DFT results

With r2SCAN+SOC, we obtain for TaW2Mo2 (space group I4/mmm) a unit cell volume of 161.7 Å³ and a number of formula units Z of 2.

Calculations on tetragonal Zr₄RhGa (space group I422, tetragonal) with vdW-DF-C09 yield a unit cell volume (12 atoms) of 233.0 Å³ and a volume per atom of 19.42 Å³.

Calculations on trigonal TlSbTe₂ (thallium antimony telluride) (space group P3̄m1, trigonal) with r2SCAN+rVV10 yield a unit cell volume of 135.4 Å³ and a number of formula units Z of 1.

With DFT-HSE06, we obtain for monoclinic NiFeO(AsO₄) (space group C2/c, monoclinic) a unit cell volume (32 atoms) of 375.0 Å³.